Simulation summary

Task: estimate the r²SCAN+SOC result for orthorhombic Sn3ZnSe4 (Amm2).
Answer: calculated energy band gap 0.00 eV

Q: What does HSE give for monoclinic Ga4TiO8 (C2/m)?
A: The calculated energy band gap is 4.26 eV.

Task: estimate the r²SCAN+rVV10 result for tetragonal Ag3SbSe4 (I-42m).
Answer: calculated energy band gap 0.00 eV

Task: estimate the HSE result for a configurationally random alloy of InGaSe (In content 62.5%) (P6_3/mmc).
Answer: calculated energy band gap 1.40 eV

Q: What does r²SCAN give for trigonal Ti3C2N (P-3m1) (+2.4% uniaxial strain along [1-100], other dimensions held)?
A: The calculated energy band gap is 0.00 eV.

In experiments on Bi2ZnB2O7 (phase not stated), the band gap is 3.03 eV.
Task: estimate the r²SCAN result for orthorhombic Bi2ZnB2O7 (Pba2).
Answer: calculated energy band gap 2.96 eV

Task: estimate the SOGGA result for rhombohedral CsBrF2 (R-3m).
Answer: calculated energy band gap 3.14 eV

Task: estimate the r²SCAN result for the (10-10) surface of trigonal Zn3S2Se (P31m) (17.3 Å film).
Answer: calculated energy band gap 2.65 eV

Q: What does r²SCAN give for orthorhombic Sn2IrO6 (Cmmm)?
A: The calculated energy band gap is 0.00 eV.

Q: What does WC give for half-Heusler LiAlGe?
A: The calculated energy band gap is 0.00 eV.

Q: What does DD-r²SCANH give for rhombohedral ordered Ba0.5Sr0.5HfO3 (R3) (at 10 GPa)?
A: The calculated energy band gap is 7.38 eV.

Q: What does WC give for tetragonal ScPdCu (I4mm)?
A: The calculated energy band gap is 0.00 eV.

Task: estimate the HSE result for trigonal Pu2O3 (P-3m1) (remark: doubtful).
Answer: calculated energy band gap 0.00 eV

Task: estimate the HSE result for cubic Sr2PtScO6 (Fm-3m).
Answer: calculated energy band gap 0.00 eV

Q: What does G0W0 with spin-orbit coupling give for orthorhombic Cd2ZnS3 (Imm2)?
A: The calculated energy band gap is 2.61 eV.

Q: What does r²SCAN+U give for SrV4O9 (P4/n)?
A: The calculated energy band gap is 2.34 eV.

Task: estimate the HSE result for SrFeOSe (Cmc21).
Answer: calculated energy band gap 2.73 eV

Task: estimate the r²SCAN result for orthorhombic Tb2FeSe4 (Pnma) (remark: 4f levels left out).
Answer: calculated energy band gap 0.61 eV

Task: estimate the HSE result for a (001) film of Cr2ZrS4 (about 11 Å thick (on the ordered crystal's own axes), with O for the outermost S).
Answer: calculated energy band gap 0.00 eV

Q: What does DFT-LDA give for tetragonal ordered MgSn0.5Ge0.5As2 (I-4)?
A: The calculated energy band gap is 0.62 eV.

Q: What does HSE give for rhombohedral K2Sn2O3 (R-3m)?
A: The calculated energy band gap is 1.64 eV.

Task: estimate the r²SCAN result for orthorhombic Ge24Se5 (Imm2).
Answer: calculated energy band gap 0.00 eV

Q: What does HSE12s give for YTi3 (Cmcm) (on the lattice of ScTi3)?
A: The calculated energy band gap is 0.00 eV.

Q: What does GGA-PBEsol give for the (100) surface of orthorhombic Sr2IrO3 (Immm) (7.3 Å film)?
A: The calculated energy band gap is 0.00 eV.